[r²SCAN] spinel CoCr2O4 (Fd-3m) (remark: without scattering by spins): lattice contribution to the thermal conductivity along a at 300 K (Boltzmann transport, r2SCAN functional) = 49.91 W/(m K), κ_lat,b (300 K, BTE, r2SCAN) = 49.91 W/(m K), κph ∥ c (300 K, BTE, r2SCAN) = 49.91 W/(m K), κL (avg., isotopically pure, 300 K, r2SCAN-BTE) = 50.29 W/(m K), LTC in the direction of easiest heat flow at 300 K from the phonon Boltzmann equation at the r2SCAN level = 49.91 W/(m K)